First-principles data

When ZrRh2Zn in Fm-3m is calculated with HSEsol+SOC, the cell volume V (Z = 4) is 238.2 Å³.
We ran r2SCAN+rVV10 on NaLaHf2O6 in Imm2 and found that its cell volume V is 263.2 Å³, its number of formula units Z is 2 and its volume per atom is 13.16 Å³.
When TiZrN2 in P4/mmm is calculated with PBEsol, the cell volume V is 42.84 Å³, the number of formula units Z is 1 and the volume per atom is 10.71 Å³.
We ran rev-vdW-DF2 on NaAg2PCl6 in R3 and found that its cell volume V (hexagonal axes) is 846.5 Å³ and its number of atoms in the cell is 30.
We ran r2SCAN on SiAt4O12 in P-1 and found that its cell volume V is 239.9 Å³, its number of atoms in the cell is 17 and its volume per atom is 14.11 Å³.
We ran r2SCAN+rVV10 on La2Cu2ZnCd in P-3m1 and found that its cell volume V is 267.2 Å³ and its number of atoms in the cell is 12.
When Zn2NCl in P-4m2 is calculated with r2SCAN, the cell volume V (4 atoms) is 64.40 Å³ and the volume per atom is 16.10 Å³.
When face-centered cubic Ar is calculated with HSE06+D3 (remark: doubtful: two programs disagree under rVV10), the cell volume V is 173.3 Å³, the number of atoms in the cell is 4 and the volume per atom is 43.33 Å³.
When BiGeO4 in P2/c is calculated with r2SCAN+rVV10, the cell volume V (Z = 2) is 141.0 Å³.
When cubic perovskite KZnF3 in Pm-3m is calculated with SevenNet-l3i5 (machine-learned potential), the cell volume V (Z = 1) is 70.30 Å³.
We ran PET-OMat-S (machine-learned potential) on Mn4Ir2Co in R-3m and found that its cell volume V (hexagonal axes) is 309.4 Å³ and its number of formula units Z is 3.
When Zr3N in P6_322 is calculated with PET-OMat-S (machine-learned potential), the cell volume V is 145.9 Å³ and the number of atoms in the cell is 8.
When In2Bi in Immm is calculated with r2SCAN+rVV10, the cell volume V (6 atoms) is 172.4 Å³.
We ran HSE06+D3(BJ) on PtTeS in P3m1 and found that its cell volume V is 58.10 Å³, its number of formula units Z is 1 and its volume per atom is 19.37 Å³.
When skutterudite RhAs3 is calculated with r2SCAN, at 300 K with vibrations, the cell volume V (32 atoms) is 618.6 Å³.
We ran PBEsol+D3(BJ) on Rb4ClBr3 in Pm-3m and found that its cell volume V is 295.7 Å³ and its number of atoms in the cell is 8.
We ran rSCAN on CaY2Au3 in P4/mmm and found that its cell volume V (Z = 1) is 140.1 Å³.
We ran PBEsol on TaCoIr2 in I-4m2 and found that its cell volume V (Z = 2) is 110.6 Å³ and its volume per atom is 13.82 Å³.
When LaNbO4 in Cmc2_1 is calculated with r2SCAN, the cell volume V is 328.3 Å³ and the number of atoms in the cell is 24.
When TiVSi in P4/nmm is calculated with AM05, the cell volume V is 84.33 Å³ and the number of formula units Z is 2.
When CaAuCd in Pnma is calculated with r2SCAN, the cell volume V is 281.5 Å³ and the number of formula units Z is 4.
When V3W in Cmcm is calculated with PBEsol, the cell volume V (Z = 4) is 217.6 Å³.
We ran r2SCAN on InAlBi2 in I-42d and found that its cell volume V (16 atoms) is 563.5 Å³.
We ran rMS-RPBEl on Ti4RhCu3 in P4mm and found that its cell volume V (Z = 1) is 116.1 Å³ and its volume per atom is 14.51 Å³.